DFT results

TASK predicts that tetragonal DyVO4 (dysprosium vanadate) in I4_1/amd, #141 (remark: other calculations of this phase find no net moment) has a total spin moment per formula unit of 5.00 μB.